First-principles data

## La4O4Se3 [Amm2]
DFT (r2SCAN) results
modulus of rigidity: 31.5 GPa
modulus of elasticity in tension: 83.7 GPa
Poisson ratio (ν): 0.33
ρ_calc: 6.10 g/cm^3
bulk modulus −V(∂P/∂V): 80.2 GPa
AU: 3.2
expt.: density = 6.18 g/cm³ (X-ray density)

## CsSnSbI₆ [No. 149]
r²SCAN+rVV10 results
energy above the convex hull: 70 meV atom⁻¹
cohesive energy: 2.45 eV/atom
ρ_calc: 4.24 g/cm^3
spin-orbit-corrected formation energy per atom: -0.679 eV/atom